Computed values

r²SCAN predicts that TlLi$_{3}$F$_{6}$ (#165) has a unit cell volume (Z = 6) of 662.4 Å³. r²SCAN gives Cu3Au-type Ir$_{3}$Sc a unit cell volume of 60.55 Å³, a number of atoms in the cell of 4 and a volume per atom of 15.14 Å³. HSE06 predicts that SnIr (#221) has a unit cell volume (2 atoms) of 34.37 Å³. PBE gives CsCl-type RbI (Pm-3m) a unit cell volume (Z = 1) of 90.73 Å³.